Simulation summary

- GeHfO4 (P63mc): MACE-MPA-0+D3(BJ) (machine-learned potential) unit cell volume (12 atoms) 304.8 Å³
- Mg3Hf4Co4Cu3Sb7 (Imm2): r²SCAN unit cell volume 788.8 Å³, number of atoms in the cell 42
- ilmenite-type MgSnO3 (R-3): revPBE unit cell volume (hexagonal axes) 367.2 Å³, number of formula units Z 6
- perovskite rubidium manganese fluoride (Pm-3m): GGA-PBE unit cell volume (Z = 1) 78.81 Å³
- wolframite-type InVO4 (P2/c): GGA-PBEsol unit cell volume 131.4 Å³, number of formula units Z 2
- ZrSnF8 (P42/m): r²SCAN unit cell volume 363.8 Å³, number of atoms in the cell 20
- Mg7Be16N15 (C2/m): SCAN unit cell volume 1143 Å³, number of atoms in the cell 152
- Cs2AgF8 (C2/m): r²SCAN unit cell volume 433.8 Å³, number of formula units Z 2
- β1-NiZn (P4/mmm): MS2 unit cell volume 22.80 Å³, number of atoms in the cell 2
- AgPb3SbTe5 (R3m): r²SCAN+rVV10 unit cell volume (hexagonal axes) 951.0 Å³, number of atoms in the cell 30
- Gd2Mo2C3 (C2/m): r²SCAN unit cell volume 211.8 Å³, number of atoms in the cell 14
- RuPtAl2 (Pmmm): GGA-PBEsol unit cell volume 54.40 Å³, number of atoms in the cell 4